{"compound": "F-43m ZnS(110) on F-43m GaN(110)", "method": "r²SCAN+rVV10", "interfacial work of separation [J/m^2]": 0.930, "shortest distance across the interface [angstrom]": 2.03, "interface dipole barrier [eV]": 0.453}
{"compound": "Sr2ScLaIr", "space_group": "P4/mmm", "method": "PET-MAD-S 1.6 (machine-learned potential)", "elastic stiffness coefficient c44 [GPa]": 18.15, "Voigt-Reuss-Hill Poisson ratio ν_VRH": 0.281, "longitudinal wave velocity of the polycrystalline aggregate [km/s]": 3.413, "transverse acoustic velocity v_T in polycrystalline form [km/s]": 1.884, "θ_D from the mean sound velocity [K]": 186.6}
{"compound": "YTaPt6", "space_group": "P4/mmm", "method": "r²SCAN", "4d orbital population per Y atom (occupied states)": 2.2, "barycentre of the filled part of the Y 4d band referenced to the Fermi energy [eV]": -4.29, "5d orbital population per Ta atom (occupied states)": 3.7, "barycentre of the filled part of the Ta 5d band referenced to the Fermi energy [eV]": -4.78, "5d orbital population per Pt atom (occupied states)": 8.9, "barycentre of the filled part of the Pt 5d band referenced to the Fermi energy [eV]": -4.27}
{"compound": "LiTlTcBr6", "space_group": "P-31c", "method": "HSE06", "calculated smallest direct gap [eV]": 2.00}
{"compound": "monolayer α-In2Se3 (tetrahedral In down) on Pb(110)", "method": "r²SCAN+rVV10 with HSE06 band edges", "remark": "this method failed a lab check: a barrier's change between two contacts, against spectra", "Schottky barrier height for electrons [eV]": 0.17, "Schottky barrier height for holes [eV]": 1.367}
{"compound": "Cs2Zn3O4", "space_group": "Ibam", "system": "at 300 K", "method": "r²SCAN", "phonon frequency at 50% of cumulative κ_lat (grain size 100 nm) [cm-1]": 64, "phonon frequency at 90% of cumulative κ_lat (grain size 100 nm) [cm-1]": 208}
{"compound": "Ba3PtO4", "space_group": "I4/mmm", "method": "PBEsol", "remark": "doubtful", "CBM effective mass [mₑ]": 0.49}
{"compound": "ScNb2Si", "space_group": "P4/mmm", "method": "HISS", "remark": "doubtful", "average Fermi velocity [10⁵ m/s]": 3.750}
{"compound": "Ta4AuC2S", "space_group": "P-6m2", "method": "LDA", "mean atomic volume [Å³ per atom]": 13.7}
{"compound": "Y8C3N", "space_group": "R-3m", "method": "linear response in LDA", "highest Stoner factor": 1.08}
{"compound": "CuOsF7", "space_group": "Imma", "method": "r²SCAN+U", "mean Bader effective charge Q_B of Cu [e]": 1.51, "mean Bader effective charge Q_B of Os [e]": 2.76, "mean Bader effective charge Q_B of F [e]": -0.61}
{"compound": "CeIr2Sn2", "space_group": "P4/nmm", "method": "r²SCAN", "Fermi-level density of states g(E_F) in the presence of SOC [per eV per atom]": 0.58}
{"compound": "K2Be(SO4)2·2H2O", "space_group": "P21/c", "method": "r²SCAN", "2p orbital population per O atom (occupied states)": 4.9, "oxygen 2p band centre (filled states only, valence band top at zero) [eV]": -3.08}
{"compound": "RhCo", "space_group": "P4mm", "method": "PET-OMat-S (machine-learned potential)", "E_form [eV per atom]": 0.06}
{"compound": "sillenite Bi12GeO20 (110) covered by fcc Cu (110)", "method": "r²SCAN+rVV10", "shortest distance across the interface [angstrom]": 2.00, "interface dipole barrier [eV]": 0.602}
{"compound": "CaMg6In6", "space_group": "Immm", "method": "r²SCAN", "ε_2 at 3 eV excluding the intraband (Drude) term": 9.1, "ε_2 at 5 eV excluding the intraband (Drude) term": 1.8}
{"compound": "NaTl3(SeO4)2", "space_group": "P-3m1", "method": "r²SCAN", "hole effective mass in the ab plane [mₑ]": 2.0, "hole effective mass along the c axis [mₑ]": 1.0}
{"compound": "SrZrO3", "space_group": "Pnma", "system": "inner-shell 3d electrons of Sr atoms, reference: strontium, in space group 225", "method": "r²SCAN", "core-electron binding energy (CEBE) measured from the VB top [eV]": 131.06, "core-level shift [eV]": -3.14, "initial-state component of the XPS chemical shift [eV]": -4.80, "final-state contribution to the CLS [eV]": 1.66}
{"compound": "Hf3Cu4Ge4", "space_group": "Immm", "method": "r²SCAN", "DOS at E_F [per eV per atom]": 0.40}
{"compound": "Cs2KAg2Br7", "space_group": "I4/mmm", "method": "r²SCAN+rVV10", "ε′(633 nm)": -0.05, "imaginary part of the dielectric function at 633 nm": 1.1}
{"compound": "tetragonal PrOBr (001) on top of cubic CrN (100)", "method": "r²SCAN+rVV10 with HSE06 band edges", "remark": "4f levels left out", "E_v(PrOBr) - E_v(CrN) [eV]": -3.31, "E_c(PrOBr) - E_c(CrN) [eV]": 0.45}
{"compound": "MgVFe4", "space_group": "F-43m", "method": "r²SCAN", "ε_2 at 3 eV excluding the intraband (Drude) term": 16, "ε_2 at 5 eV excluding the intraband (Drude) term": 6.0}
{"compound": "PdPtNi2", "space_group": "P4/mmm", "system": "on the lattice of FePtNi2", "method": "r²SCAN", "average DOS within approximately ±0.2 eV of the Fermi level [states/eV per atom]": 1.157, "average Fermi velocity [10⁵ m/s]": 3.285, "spin polarization ratio near the Fermi energy [%]": -69.26, "maximum site-projected spin moment [Bohr magnetons]": 0.881}
{"compound": "Cd4Zn2SSe5", "space_group": "P3m1", "method": "Stillinger-Weber (force field)", "Hill shear modulus [GPa]": 32.73, "Hill Young's modulus E_H [GPa]": 83.21, "elastic stiffness coefficient c11 [GPa]": 110.7, "elastic stiffness coefficient c12 [GPa]": 40.32, "elastic stiffness coefficient c13 [GPa]": 34.31, "elastic stiffness coefficient c33 [GPa]": 106.3}